First-principles data

Calculations on In5AlP6 (P-4m2) with GFN1-xTB (tight binding) yield a lowest optical phonon at the zone centre (negative if imaginary) of 43.19 cm⁻¹.